DFT results

Q: What does DFT (PBEsol) give for TaC (P63/mmc)?
A: The unit-cell volume (Z = 2) is 51.63 Å³.

Task: estimate the BEEF-vdW result for rhombohedral KAgF₂ (R3̄m, no. 166).
Answer: conventional cell volume (hexagonal axes, 12 atoms) 292.8 Å³

Task: estimate the DFT (PBE) result for trigonal InAlAsP (P3m1, no. 156).
Answer: volume of the conventional unit cell 99.48 Å³ and number of atoms in the cell 4

Task: estimate the DFT (PBEsol) result for monoclinic Ti₃Nb₂Cr₂ (C2/m, no. 12).
Answer: cell volume 211.2 Å³, number of formula units Z 2 and volume per atom 15.09 Å³

Q: What does r2SCAN+D3(BJ) give for triclinic I₈BrCl₃ (P1, no. 1) (remark: doubtful: it relaxed to a cell whose proportions differ from the given one's by over 8%)?
A: The unit-cell volume (Z = 1) is 467.7 Å³.

Q: What does DFT (r2SCAN) give for Ga4PAsSb2 (R3m)?
A: The cell volume V (hexagonal axes, 24 atoms) is 602.6 Å³.

Task: estimate the PBE+U result for BaLa2CoO5 (P4/mbm).
Answer: volume of the conventional unit cell 282.2 Å³ and number of formula units Z 2

Q: What does r2SCAN+U give for bonaccordite (Ni₂FeO₂(BO₃))?
A: The unit cell volume is 339.5 Å³, the number of atoms in the cell is 36 and the volume per atom is 9.430 Å³.

Q: What does DFT (r2SCAN) give for trigonal CsZnSbBr₆ (P312, no. 149)?
A: The cell volume V (Z = 1) is 353.4 Å³.

Task: estimate the MACE-MPA-0 (machine-learned potential) result for orthorhombic Ge₂InSb₃Se₈ (C222, no. 21).
Answer: volume of the conventional unit cell (Z = 2) 736.0 Å³ and volume per atom 26.28 Å³

Q: What does WC give for tetragonal Rb₂FBr (P4/mbm, no. 127)?
A: The unit cell volume is 235.9 Å³, the number of formula units Z is 2 and the volume per atom is 29.49 Å³.

Task: estimate the DFT (r2SCAN) result for AgCu8 (R-3).
Answer: unit cell volume (hexagonal axes, Z = 3) 327.5 Å³

Q: What does PET-OMat-S (machine-learned potential) give for tetragonal GeSiN₂ (I4̄2d, no. 122)?
A: The volume of the conventional unit cell is 197.5 Å³ and the number of formula units Z is 4.

Task: estimate the hybrid DFT (HSE06) result for trigonal ZnGaON (P3m1, no. 156).
Answer: cell volume 46.44 Å³ and number of formula units Z 1

Task: estimate the DFT (r2SCAN) result for monoclinic Y₇Ge (C2/m, no. 12).
Answer: cell volume V (Z = 8) 1996 Å³ and volume per atom 31.18 Å³

Task: estimate the PET-OMat-S (machine-learned potential) result for tetragonal TlGaBi₂ (P4/mmm, no. 123).
Answer: conventional cell volume 118.3 Å³ and number of formula units Z 1